LiInI₂ (space group P6₃/mmc) by r2SCAN+rVV10 → net moment per formula unit 0.00 μB
TbPd3Au4 (space group R-3m) by r2SCAN meta-GGA (remark: 4f moments left out) → net magnetic moment per f.u. 0.00 Bohr magnetons
GaSb2O6 (space group P42/mnm) by r2SCAN meta-GGA → net magnetic moment per f.u. 0.00 Bohr magnetons
Sm₂Cu₃Sn₆ (space group I4mm) by r2SCAN meta-GGA (remark: 4f moments left out) → net magnetic moment per f.u. 0.00 Bohr magnetons
rock-salt CdS (space group Fm-3m) by r2SCAN meta-GGA → magnetic moment per formula unit 0.00 μB
Y5NbMo2O16 (space group P2/c) by r2SCAN meta-GGA → total magnetic moment per formula unit 0.00 μB
LiLuTeS (space group R3m) by r2SCAN meta-GGA → total spin moment 0.00 μB per formula unit
RbNaLu₂O₄ (space group P6₃/mmc) by r2SCAN meta-GGA → total spin moment 0.00 μB/formula unit
Tl2S (space group P-3m1) by r2SCAN meta-GGA → total spin moment per formula unit 0.00 μB
Sr₂CoPO₆ (space group Fm3̄m) by vdW-DF2 (remark: another spin order may be lower) → magnetic moment per formula unit 4.00 μB
SrBeI₄ (space group P2₁/c) by r2SCAN+rVV10 → magnetic moment 0.00 μB/formula unit
Li₂CrO₃ (space group C2/m) by DFT-LDA (remark: not the ground state) → magnetic moment 0.00 μB per formula unit
K3AsSe3 (space group P213) by r2SCAN+rVV10 → magnetic moment per formula unit 0.00 μB
UCoGa (space group P6̄2m) by r2SCAN meta-GGA → magnetic moment 1.60 μB per formula unit
YInS₃ (space group R3̄) by r2SCAN+rVV10 → net magnetic moment 0.00 μB per formula unit
Ag2CuSbO4 (space group P1) by HSE06 hybrid DFT → magnetic moment per formula unit 0.00 μB
FGaT (space group P6₃/mmc) by r2SCAN meta-GGA (remark: the magnetic order is undecided) → net magnetic moment 7.34 μB/formula unit
lithium gallium telluride (space group P4̄m2) by r2SCAN+rVV10 → magnetic moment per formula unit 0.00 μB
NaBaCu2As2 (space group P-3m1) by r2SCAN+rVV10 → net magnetic moment 0.00 μB/formula unit
Ba₃Sr₂V₃O₁₃ (space group P3̄) by r2SCAN meta-GGA → magnetic moment per formula unit 0.00 μB
Pt2In2Sn (space group P63/mmc) by DFT-LDA → magnetic moment 0.00 μB per formula unit
Cs₅ScWO₄(BO₃)₂ (space group P2₁) by r2SCAN meta-GGA → total magnetic moment per formula unit 0.00 μB
Sc2RhSb (space group Cmcm) by r2SCAN meta-GGA → magnetic moment per formula unit 0.00 μB
GaGeV₈S₁₆ (space group P4̄m2) by r2SCAN meta-GGA → net moment per formula unit 5.00 μB
TiCoRhIn (space group F4̄3m) by r2SCAN meta-GGA → magnetic moment per formula unit 0.00 μB
LiNp2F8 (space group C2/m) by r2SCAN+U → magnetic moment per formula unit 0.00 μB
CoPdPtNi (space group Pm) by DFT (PBEsol) (remark: another spin order may be lower) → total spin moment 3.28 μB per formula unit
K₂RaIrO₄ (space group I4̄m2) by r2SCAN meta-GGA → magnetic moment 0.00 μB per formula unit
Sc2Ti8As11 (space group P-6m2) by r2SCAN meta-GGA → total magnetization 0.00 μB per formula unit
Ca₃AlN (space group Pm3̄m) by r2SCAN meta-GGA → net magnetic moment 0.00 μB/formula unit
Ca₃Lu₂C₇ (space group I4/mmm) by r2SCAN meta-GGA → magnetic moment 0.00 μB/formula unit
PtMn (space group P4/mmm) by PBEsol+SOC → net magnetic moment 0.00 μB per formula unit